Simulation summary

Cs2SiSb2 (space group Ibam) was studied in diffusion Monte Carlo on cohesion (with LDA's fixed nodes), where its DMC atomization energy per atom equals 2.71 eV/atom.